r2SCAN+rVV10 shifted to the HSE06 gap run on Rb2Cr2GeSe6 (C2/m) finished: long-wavelength refractive index = 2.77, ε_inf = 7.69, optical constant n at 589 nm = 2.81, long-wavelength Δn = 0.441, 589 nm birefringence = 0.084, photon energy at which the direct absorption coefficient reaches 1 μm⁻¹ = 1.61 eV
r2SCAN+rVV10 shifted to the HSE06 gap run on C8H14O4 (P1) finished: long-wavelength refractive index = 1.57, ε_inf = 2.47, optical constant n at 589 nm = 1.58, long-wavelength Δn = 0.067, 589 nm birefringence = 0.070, V-number = 73
r2SCAN shifted to the HSE06 gap run on Ca10VO24P5F2 (Pm) finished: long-wavelength refractive index = 1.69, ε_inf = 2.85, optical constant n at 589 nm = 1.70, long-wavelength Δn = 0.005, 589 nm birefringence = 0.005, V-number = 58
r2SCAN+rVV10 shifted to the HSE06 gap run on YHo2Rb3S6 (C2/m) finished: long-wavelength refractive index = 2.14, ε_inf = 4.60, optical constant n at 589 nm = 2.24, long-wavelength Δn = 0.081, 589 nm birefringence = 0.102, V-number = 16
r2SCAN+rVV10 shifted to the HSE06 gap run on PtC10N2H10Cl2 (P-1) finished: long-wavelength refractive index = 1.87, ε_inf = 3.51, optical constant n at 589 nm = 1.93, long-wavelength Δn = 0.307, 589 nm birefringence = 0.348, V-number = 20
r2SCAN shifted to the HSE06 gap run on orthorhombic barium fluoride (Pnma) finished: long-wavelength refractive index = 1.55, ε_inf = 2.42, optical constant n at 589 nm = 1.56, long-wavelength Δn = 0.004, 589 nm birefringence = 0.004, V-number = 91; vs measured: refractive index = 1.518 (PbCl2 type, at 589 nm); BaF2 (Fm-3m): electronic permittivity = 2.16
r2SCAN+rVV10 shifted to the HSE06 gap run on SnHg3Te2F6 (C2/m) finished: long-wavelength refractive index = 2.32, ε_inf = 5.37, optical constant n at 589 nm = 2.50, long-wavelength Δn = 0.270, 589 nm birefringence = 0.333, V-number = 9.0
r2SCAN+rVV10 shifted to the HSE06 gap run on YTlP2Se6 (P21) finished: long-wavelength refractive index = 2.77, ε_inf = 7.67, optical constant n at 589 nm = 3.07, long-wavelength Δn = 0.096, 589 nm birefringence = 0.100, photon energy at which the direct absorption coefficient reaches 1 μm⁻¹ = 2.42 eV
r2SCAN+U shifted to the HSE06 gap run on huntite-type lanthanum iron borate finished: long-wavelength refractive index = 1.93, ε_inf = 3.74, optical constant n at 589 nm = 1.99, long-wavelength Δn = 0.083, 589 nm birefringence = 0.093, V-number = 22
r2SCAN shifted to the HSE06 gap run on AgSbOS (P21) finished: long-wavelength refractive index = 2.51, ε_inf = 6.31, optical constant n at 589 nm = 2.79, long-wavelength Δn = 0.129, 589 nm birefringence = 0.267, photon energy at which the direct absorption coefficient reaches 1 μm⁻¹ = 2.01 eV
r2SCAN+rVV10 shifted to the HSE06 gap run on SrNdCuSe3 (Cmcm) finished: long-wavelength refractive index = 2.60, ε_inf = 6.76, optical constant n at 589 nm = 2.85, long-wavelength Δn = 0.084, 589 nm birefringence = 0.093, photon energy at which the direct absorption coefficient reaches 1 μm⁻¹ = 2.36 eV
r2SCAN shifted to the HSE06 gap run on CdPb2SrF8 (Pmmm) finished: long-wavelength refractive index = 1.69, ε_inf = 2.85, optical constant n at 589 nm = 1.71, long-wavelength Δn = 0.005, 589 nm birefringence = 0.005, V-number = 43